| crystal | symmetry | theory | remark | energy of formation [eV/atom] |
|---|---|---|---|---|
| Tl3UBr6 | P21/c | r²SCAN+U | - | -1.3 |
| C9H10ClFO2S | P-1 | r²SCAN+rVV10 | - | -0.3 |
| CaPd2Ga2 | I4/mmm | DFT-r2SCAN | - | -0.8 |
| Pb2Se5 | P1 | r²SCAN+rVV10 | - | -0.3 |
| Sc8Cu2Ga | C2/m | DFT-r2SCAN | - | -0.2 |
| SrFePtO6 | P312 | DFT-r2SCAN | - | -1.4 |
| ScPuCl6 | C2/m | r²SCAN+rVV10 | - | -2.4 |
| HBr3 | P21/m | RPA@r²SCAN | doubtful: it includes the strain energy of another functional's geometry | -0.2 |
| In4GaP3Sb2 | Imm2 | DFT-HSE06 | doubtful: it includes the strain energy of another functional's geometry | -0.3 |
| Li2ZnSiS2Te2 | C2 | SOGGA | - | -0.7 |
| FeNi6Al3 | P21/m | DFT-r2SCAN | - | -0.4 |
| Ta2NbSe2S4 | Cm | r²SCAN+rVV10 | - | -1.1 |
| CrZn | P4/mmm | SevenNet-l3i5 (machine-learned potential) | not the ground state | 0.2 |
| Sr3CaGe2O8 | Amm2 | MACE-MPA-0 (machine-learned potential) | - | -2.6 |
| Ba3Te | R-3m | r²SCAN+rVV10 | - | -1.0 |
| FePdSbO5 | P-1 | r²SCAN+U+rVV10 | - | -1.4 |